DFT results

| Formula | Space group | Theory | Total m_s (with SOC) [μB per formula unit] |
|---|---|---|---|
| Cl15OsTh6 | Im-3m, no. 229 | r²SCAN+rVV10 | 0.98 |